Crystal & Space group & Functional & Result \\
\hline
CrSiB & Cmcm & GGA-PBE & cell volume V 115.0 Å³; number of atoms in the cell 12 \\
HfZr2Pt4Bi4 & I-42m & r²SCAN & unit cell volume (Z = 2) 540.5 Å³ \\
MgZrF6 & R-3 & r²SCAN & volume of the conventional unit cell (hexagonal axes, 24 atoms) 366.5 Å³; volume per atom 15.27 Å³ \\
SnGe2O6 & C2/c & GGA-PBEsol & cell volume (36 atoms) 481.0 Å³ \\
K2AgYI6 & R3 & PET-MAD-S 1.6 (machine-learned potential) & volume of the unit cell (hexagonal axes) 1247 Å³; number of atoms in the cell 30 \\
α-ZrSi & - & LAK & conventional cell volume 144.4 Å³; number of formula units Z 4 \\
Ba3Li2Zn & P4/mmm & AM05 & volume of the conventional unit cell 214.5 Å³; number of formula units Z 1 \\
Sr2MgPt & R3m & r2SCAN+rVV10 & unit-cell volume (hexagonal axes, 12 atoms) 415.1 Å³; volume per atom 34.59 Å³ \\
VAl5 & P6322 & r²SCAN & unit cell volume 179.2 Å³; number of formula units Z 2 \\
HgBi2F8 & C2/m & GGA-PBEsol & unit cell volume (22 atoms) 338.7 Å³; volume per atom 15.39 Å³ \\
SrMgF4 & I41/a & vdW-DF2 & cell volume V (Z = 4) 360.1 Å³ \\
Li3Cl2I & I4/mmm & PBEsol+D3(BJ) & unit cell volume (Z = 2) 226.5 Å³ \\